Simulation summary

Task: estimate the DFT-r2SCAN result for orthorhombic TiVCr (space group #38).
Answer: nearest neighbours (Cr–Cr) 2.39 Å, nearest neighbours (V–Cr) 2.42 Å, nearest neighbours (Ti–Cr) 2.76 Å and nearest neighbours (Ti–V) 2.77 Å

Q: What does DFT-r2SCAN give for tetragonal PdAg$_{3}$H (space group #123)?
A: The density is 10.19 g/cm³, the energy above competing phases is 46 meV/atom and the states at Fermi level is 0.15 per eV per atom.

Task: estimate the r²SCAN+U result for RbFe3(SeO4)2(OH)6 (space group R-3m).
Answer: vibrational free energy (50 K) 125 meV/atom, vibrational free energy (100 K) 124 meV/atom, vibrational free energy (200 K) 116 meV/atom, vibrational free energy (298 K) 102 meV/atom, vibrational free energy (600 K) 28 meV/atom and vibrational free energy (1000 K) -119 meV/atom

Task: estimate the DFT (LDA) result for trigonal GaAl$_{2}$P$_{3}$ (space group #156).
Answer: calculated band gap 1.38 eV